Calculated properties

Hf2ON2 (space group No. 139), pair of N_O and O_N antisite defects, charge: 0 by DFT-r2SCAN → energy required to interchange two atoms on nearby lattice sites 1.36 eV
interface between Ag(111) and V-terminated cubic perovskite-type SrVO3(001) by r2SCAN+rVV10 → ideal work of separation 0.93 J/m2, Wad (capped at 2γ_metal) 0.93 J/m2, equilibrium contact angle 104 deg, metal–substrate distance 2.50 Å